First-principles data

Calculations on CoInSb (space group F-43m, No. 216) with MACE-MPA-0 (machine-learned potential) yield a unit cell volume of 239.1 Å³ and a number of atoms in the cell of 12.
Calculations on Hg2ZnS3 (space group P3m1) with DFT (PBEsol) yield a unit cell volume (6 atoms) of 139.9 Å³.
Calculations on ZrSn<sub>3</sub>S<sub>8</sub> (space group R-3m, No. 166) with MACE-MPA-0 (machine-learned potential) yield a unit cell volume (hexagonal axes) of 869.5 Å³ and a number of atoms in the cell of 36.
With DFT (r2SCAN), we obtain for Cu<sub>3</sub>As (space group P6<sub>3</sub>/mmc, No. 194) a conventional cell volume of 102.6 Å³, a number of atoms in the cell of 8 and a volume per atom of 12.82 Å³.
With SevenNet-l3i5 (machine-learned potential), we obtain for Cd<sub>4</sub>PbTe<sub>5</sub> (space group R-3m, No. 166) a unit cell volume (hexagonal axes, 30 atoms) of 901.8 Å³.
With DFT (r2SCAN), we obtain for Y<sub>2</sub>MnS<sub>4</sub> (space group Fd-3m, No. 227) a unit cell volume (Z = 8) of 1364 Å³.
Calculations on InGeO3 (space group P-31m) with DFT (LDA) yield a unit-cell volume (Z = 2) of 142.4 Å³ and a volume per atom of 14.24 Å³.
With PET-OMat-S (machine-learned potential), we obtain for Pb<sub>3</sub>Cd<sub>2</sub>S<sub>4</sub>Se (space group R3m, No. 160) a cell volume (hexagonal axes, 30 atoms) of 751.0 Å³.
With DFT (r2SCAN), we obtain for SnGeO<sub>4</sub> (space group Cmmm, No. 65) a conventional cell volume of 128.6 Å³ and a number of formula units Z of 2.
With PET-OMat-S (machine-learned potential), we obtain for Ba<sub>2</sub>PdGa<sub>3</sub> (space group Fmmm, No. 69) a volume of the unit cell of 1390 Å³ and a number of formula units Z of 8.
Calculations on CsLiCdSe2 (space group Cm) with DFT (r2SCAN) yield a cell volume V of 1163 Å³ and a number of atoms in the cell of 40.
With PET-OMAD-S (machine-learned potential), we obtain for Ga<sub>3</sub>N<sub>2</sub>Sb (space group I-4m2, No. 119) a unit-cell volume (Z = 2) of 194.0 Å³.
Calculations on Mn<sub>4</sub>Co<sub>3</sub>Pt (space group P4/mmm, No. 123) with DFT (r2SCAN) yield a conventional cell volume of 99.08 Å³ and a number of atoms in the cell of 8.
Calculations on NaInTe2 (space group I4/mcm) with r2SCAN+rVV10 yield a volume of the unit cell of 494.2 Å³, a number of formula units Z of 4 and a volume per atom of 30.89 Å³.
With PET-OMAD-S (machine-learned potential), we obtain for NaCaCdSb (space group F-43m) a volume of the conventional unit cell of 420.4 Å³ and a number of formula units Z of 4.
Calculations on MgNbPt (space group F-43m, No. 216) with DFT (PBE) yield a cell volume of 238.1 Å³, a number of atoms in the cell of 12 and a volume per atom of 19.84 Å³.
Calculations on Mg<sub>2</sub>Zn<sub>2</sub>SnPbO<sub>8</sub> (space group C2/m, No. 12) with hybrid DFT (HSE06) yield a unit cell volume of 330.9 Å³ and a number of formula units Z of 2.
With DFT (PBEsol), we obtain for HfW<sub>3</sub>Pd<sub>4</sub>Si<sub>4</sub> (space group Pm, No. 6) a volume of the conventional unit cell of 174.4 Å³, a number of atoms in the cell of 12 and a volume per atom of 14.53 Å³.
Calculations on Ni<sub>2</sub>TeS (space group P-3m1, No. 164) with r2SCAN+rVV10 yield a unit cell volume of 147.1 Å³ and a number of formula units Z of 2.
Calculations on Li<sub>2</sub>NbPN<sub>4</sub> (space group Pc, No. 7) with DFT (r2SCAN) yield a unit-cell volume of 180.2 Å³ and a number of formula units Z of 2.
Calculations on LaCuOS (space group P4/nmm, No. 129) with DFT (r2SCAN) yield a volume of the unit cell (Z = 2) of 134.9 Å³.
With r2SCAN+rVV10, we obtain for Cu2InGaO4 (space group P-3m1) a volume of the conventional unit cell of 97.12 Å³ and a number of formula units Z of 1.
Calculations on PbCaHfSnO<sub>6</sub> (space group F-43m, No. 216) with SevenNet-0 (machine-learned potential) yield a unit cell volume (40 atoms) of 555.1 Å³.
With hybrid DFT (HSE06), we obtain for MgGeP2 (space group I-42d) a unit cell volume (Z = 4) of 352.6 Å³.